Computed values

| formula | space group | case | theory | remark | result |
|---|---|---|---|---|---|
| N4 Sc2 Ta1 Ti1 | #10 | - | DFT-r2SCAN | - | calculated band gap 0.0 eV |
| Li8 O6 Pb1 | #148 | - | DFT-r2SCAN | - | constant-volume specific heat capacity at 298 K 0.771 kJ/(kg K) |
| Ba1 Mg1 O8 Si2 Sr2 | #164 | - | HSE06+BSE | - | binding energy of the first direct exciton 0.790 eV; energy of the first bright exciton 6.021 eV; refractive index n at 589 nm with electron-hole interaction 1.830 |
| Ge3 O8 Zn2 | #212 | - | G₀W₀@r²SCAN, with spin-orbit coupling where it matters, averaged at 300 K, over all directions | - | average hole effective mass (G0W0) 3.28 m_0 |
| Au11 Pd1 Sr1 | #12 | - | DFT-r2SCAN | - | ρ × λ (worst axis) 23.7 ×10⁻¹⁶ Ω m² |
| Ag2 Al1 In1 O4 | #164 | point defect V$_\text{In}$, reservoirs: phases into which the host would decompose | r²SCAN with HSE06 band edges | further charges may be stable | formation energy (E$_{F}$ = E$_{g}$/2) 3.88 eV |
| Co1 Sc4 Zr1 | #123 | - | DFT-r2SCAN | - | principal component of the electric field gradient at the zirconium site 1.84 ×10²¹ V/m²; η of the EFG at Zr 0.00; magnitude of C$_{Q}$(Zr) 7.85 MHz; maximum zirconium nuclear quadrupole resonance (NQR) frequency 2.35 MHz; principal component of the electric field gradient at the cobalt site 0.96 ×10²¹ V/m²; η of the EFG at Co 0.00 |
| Cd1 F3 Tl1 | #161 | - | r²SCAN shifted to the HSE06 gap | - | zero-frequency electronic refractive index 1.77; clamped-ion dielectric permittivity ε(∞) 3.13; refractive index at 589 nm 1.80; optical birefringence (λ → ∞) 0.005; refractive-index anisotropy at 589 nm 0.005; reciprocal dispersive power 32 |
| Bi1 Rb1 S3 Zn1 | #11 | - | r²SCAN with spin–orbit coupling | - | valence-band spin-splitting energy 0.00 meV; valence-band linear Rashba/Dresselhaus spin-splitting coefficient 0.00 eV Å; conduction band spin-splitting energy 0.00 meV; k-linear conduction-band spin-splitting coefficient 0.00 eV Å |
| La1 Sc1 Zn10 | #47 | - | DFT-r2SCAN | - | principal component of the electric field gradient at the lanthanum site 1.55 ×10²¹ V/m²; η of the EFG at La 0.15; magnitude of C$_{Q}$(La) 7.72 MHz; maximum lanthanum nuclear quadrupole resonance (NQR) frequency 1.65 MHz; principal component of the electric field gradient at the scandium site 1.48 ×10²¹ V/m²; η of the EFG at Sc 0.45 |
| SrTi3N | P4/mmm | - | DFT-HSE06 | - | calculated band gap 0.0 eV |
| In1 Ir1 Mg1 Zr1 | #216 | - | DFT-PBEsol | - | calculated band gap 0.8 eV |
| H4 K1 Li1 N2 O6 S2 | #4 | - | DFT-r2SCAN | - | second-order elastic constant C$_{11}$ 38.3 GPa; second-order elastic constant C$_{12}$ 16.9 GPa; second-order elastic constant C$_{13}$ 14.9 GPa; second-order elastic constant C$_{22}$ 46.1 GPa; second-order elastic constant C$_{23}$ 18.6 GPa; second-order elastic constant C$_{33}$ 38.4 GPa |
| Ag1 F4 Rh1 | #15 | - | r²SCAN with spin–orbit coupling | - | valence-band spin-splitting energy 0.00 meV; valence-band linear Rashba/Dresselhaus spin-splitting coefficient 0.00 eV Å; conduction band spin-splitting energy 0.00 meV; k-linear conduction-band spin-splitting coefficient 0.00 eV Å |
| Ca2 Cu3 Y1 | #123 | - | optB88-vdW | - | average volume per atom 22 Å^3/atom |
| Ru2 Ta1 Yb1 | #123 | - | DFT-r2SCAN | - | interband ε$_{2}$ at 0.5 eV 37; interband ε$_{2}$ at 0.75 eV 36; interband ε$_{2}$ at 1 eV 29; interband ε$_{2}$ at 1.25 eV 27; interband ε$_{2}$ at 1.5 eV 24; interband ε$_{2}$ at 2 eV 27 |